Calculations on BaSrAuN (space group R3m) with r2SCAN yield a density of 6.95 g/cm³, an energy above competing phases of 38 meV/atom and a cohesive energy of 3.72 eV/atom.
With r2SCAN, we obtain for Nb2Mo7RuB10 (space group P1) a formation energy of -0.54 eV/atom.
Calculations on V3Mn2Al2 (space group R-3m) with r2SCAN yield a calculated band gap of 0.00 eV.
Calculations on Ca3SiO4I2 (space group P-1) with HSE06, on the structure from r2SCAN+rVV10 yield an electronic permittivity in HSE06 of 3.40.
Calculations on AcCoPaO5 (space group C2/c) with r2SCAN+U yield a distance to the next valence band of its spin of 0.00 eV.
Calculations on FeRh4Ge2 (space group R-3m) with r2SCAN (remark: metallic, and in good metals electrons carry most of the heat) yield a bulk over shear modulus of 2.43, a longitudinal sound speed of 5.59 km/s, a transverse sound speed of 2.88 km/s, a mean sound speed of 3.23 km/s, a Debye temperature of 395 K and a minimum lattice thermal conductivity of 1.1 W/(m K).
Calculations on the (112) Ag15CuAl16Se8S24 surface (space group P1) with r2SCAN yield a surface energy of 0.52 J/m2.
With r2SCAN + SOC, we obtain for Ag2PdP2O7 (space group C2/c) (remark: The undoped crystal's own electrons and holes change the coefficient by 10 μV/K or more up to 10¹⁸ per cm³ at 900 K, and the second set's often at heavier doping and lower temperature too. Those values hang on the gap, and on giving electrons and holes the same relaxation time. r2SCAN usually makes a gap too narrow. HSE06 gives these bands a gap of 3.13 eV) a undoped Seebeck coefficient (900 K) of -342 μV/K.
With r2SCAN+D3(BJ), we obtain for Hf2ZrSe4Te2 (space group Cm) (at 8 GPa) a density of states within about 0.2 eV of the Fermi level of 0.173 states/eV per atom.
With r2SCAN+U, we obtain for Sc2AlMoO6 (space group R3) an energy above hull of 58 meV/atom and a density of 4.72 g/cm³.
Calculations on Ti2NbAl3 (space group Cmmm) with r2SCAN yield an interband ε2 (3 eV) of 14 and an interband ε2 (5 eV) of 8.9.
With r2SCAN, we obtain for MgZn3(CO3)4 (space group R-3) (T = 600 K) a lattice thermal conductivity within one 100 nm grain (a) of 2.6 W/(m K), a lattice thermal conductivity within one 100 nm grain (b) of 2.6 W/(m K) and a lattice thermal conductivity within one 100 nm grain (c) of 2.2 W/(m K).